We ran derived from the RPA on formation and cohesion (on r2SCAN's orbitals) on Li4BaTe3 [R-3m] and found that its heat of formation per weight by the RPA is 2.000 kJ/g.